DFT results

When TiCrC2 in R-3m, No. 166 is calculated with DFT-PBEsol, the modulus of rigidity is 213 GPa and the elastic modulus (E) is 520 GPa. We ran DFT-r2SCAN on Li2TiS3 in C2/m, No. 12 and found that its distance between the nearest titanium and sulfur atoms is 2.43 Å and its distance between the nearest lithium and sulfur atoms is 2.51 Å. When AuAs in P-3m1, No. 164 is calculated with DFT-r2SCAN, the density is 10.46 g/cm3, the mean distance to the closest neighbouring atom is 2.469 Å, the length of lattice vector a is 4.098 Å, the c lattice constant is 5.934 Å and the average of the 3 shortest interatomic distances from the Au site is 2.542 Å. When NbO2 (I41/a) is measured, the electronic permittivity is 7.2 (low-temperature phase (distorted rutile), in the basal plane, 298 K, IR reflectance oscillator fit). When alpha-NbO2 in I41/a (on the r2SCAN+rVV10 structure) is calculated with DFT-r2SCAN, the clamped-ion dielectric permittivity ε(∞) is 9.88. When TiGeTe6 in C2/m (at 600 K) is calculated with r2SCAN+rVV10, the third-order force as a percentage of the second-order force for classical thermal displacements is 27, the 4ph percentage of the scattering rate of heat-carrying modes is 21 and the coherence contribution to lattice thermal conductivity in percent is 13. When Ba3Mg4Zn2Sb6 in P31m, No. 157 (uniaxial strain ∥ [11-20]: -1.6%) is calculated with DFT-PBEsol, the volume is 30.2 Å3/atom. When Ba2TaNbO6 in Fm-3m is calculated with DFT-r2SCAN, the computed band gap including spin-orbit coupling is 0.00 eV. We ran DFT-r2SCAN on ordered In2.5Ga0.5Sn in Pbam, No. 55 and found that its number of electrons in occupied 4p states per Ga atom is 1.8, its centroid of the occupied Ga 4p PDOS (EF = 0) is -3.95 eV, its number of electrons in occupied 5s states per Sn atom is 1.6, its centroid of the occupied Sn 5s PDOS (EF = 0) is -6.42 eV, its number of electrons in occupied 5p states per Sn atom is 2.3 and its centroid of the occupied Sn 5p PDOS (EF = 0) is -3.16 eV. When LiCd2GaS4 in I-4, No. 82 (under biaxial strain of +4.5% in the (001) plane, other dimensions fixed) is calculated with mBEEF, the hole effective mass (harmonic mean over directions) is 0.691 m₀. When Y2Cu4ZnGe3 in P-4m2, No. 115 is calculated with DFT-HSE06, the computed energy gap is 0.00 eV. When hexagonal La(0001) deposited on BaPdS2(110) is calculated with r2SCAN+rVV10 with HSE06 band edges (remark: this method failed a lab check: a barrier's change between two metals on one substrate), the φBn is -0.26 eV and the φBp is 1.46 eV. When a Ni-for-In substitution (Ni_In) in CaIn2S4 in Cccm, No. 66 is calculated with DFT-HSE06, the (3+/2+) level relative to the valence band maximum is 0.08 eV, the (3+/2+) level's depth below the conduction band minimum is 3.03 eV, the (0/-) level relative to the valence band maximum is 0.62 eV, the (0/-) level's depth below the conduction band minimum is 2.49 eV, the (-/2-) level relative to the valence band maximum is 3.04 eV and the (-/2-) level's depth below the conduction band minimum is 0.07 eV. Experiment gives Mg2SiO4 (Imma) a formation enthalpy of -2142 kJ/mol (β, 298 K). When wadsleyite (Mg2SiO4) in Imma, No. 74 is calculated with DFT-r2SCAN, the heat of formation is -3.04 eV per atom. When Ti2FeB6 in R-3m, No. 166 is calculated with DFT-r2SCAN, the heat of formation is -0.69 eV per atom. We ran DFT-r2SCAN on Ba2PdPt3Al4 in P-4m2, No. 115 and found that its number of electrons in occupied 5p states per Ba atom is 5.9, its centroid of the occupied Ba 5p PDOS (EF = 0) is -13.29 eV, its number of electrons in occupied 4d states per Pd atom is 9.4, its centroid of the occupied Pd 4d PDOS (EF = 0) is -3.56 eV, its number of electrons in occupied 5d states per Pt atom is 9.2 and its centroid of the occupied Pt 5d PDOS (EF = 0) is -3.59 eV. When Cr3(P2O7)2 in P-1, No. 2 is calculated with r2SCAN+U, the mh* (4° from b) is 6.8 m₀.